DFT results

[EV93] Mn-Pt-Ni compound MnPt4Ni5 (P4/m, no. 83): calculated energy band gap = 0.00 eV
[HSE06] magnesium tantalum nickel antimonide (Mg2TaNi3Sb3) (Cc, no. 9): calculated energy band gap = 0.62 eV
[HSE06] cesium thallium chromium oxide (CsTlCrO4) (P21/m, no. 11): calculated energy band gap = 3.46 eV
[PBEsol] Hf4SiP (I422, no. 97) (remark: without LO-TO splitting): ω_max(Γ) = 370 cm-1
[SOGGA] Sc-Pt-Ni-Sn compound ScPtNiSn (F-43m, no. 216), (110) face, 6.8-Å-thick slab (remark: doubtful: it includes the strain energy of another functional's geometry): surface energy σ = 1.39 J/m2
[r²SCAN] Cs2PdH4F10 (P21/c, no. 14): average volume per atom = 14.9 A^3/atom
[r²SCAN] Ba2PN3 (P-1): Ba-projected mean phonon frequency = 97 cm-1, P-projected mean phonon frequency = 518 cm-1, N-projected mean phonon frequency = 489 cm-1
[r²SCAN] strontium silicide (Sr5Si6) (Cmmm, no. 65): product of resistivity and electron mean free path along the least favourable axis = 72.6 ×10⁻¹⁶ Ω m²
[r²SCAN] potassium lithium silver chloride (KLi4Ag3Cl12) (Im-3, no. 204): on-site magnetic moment m_Ag = 0.25 μ_B, on-site magnetic moment m_Cl = 0.09 μ_B
[r²SCAN] CsCuO2 (Cmcm): Cs-projected mean phonon frequency = 63 cm-1, Cu-projected mean phonon frequency = 280 cm-1, O-projected mean phonon frequency = 417 cm-1
[r²SCAN] silver zinc zirconium fluoride (Ag2ZnZr2F14) (C2/m, no. 12), (100) face, terminated by F (out of AgF3), with AgF2 (out of AgF3) and Zr beneath: surface energy σ = 0.42 J/m2
[r2SCAN+U shifted to the HSE06 gap] Ca2CrWO6 (P-1): calculated absorption onset energy minus bandgap = 0.73 eV, photon energy hν at the 10 per micron onset of direct absorption = 3.19 eV, α_direct at λ = 589 nm = 1.2 per μm, limiting efficiency of a 0.5-micrometre-thick solar cell based on the direct absorption spectrum = 11.5 %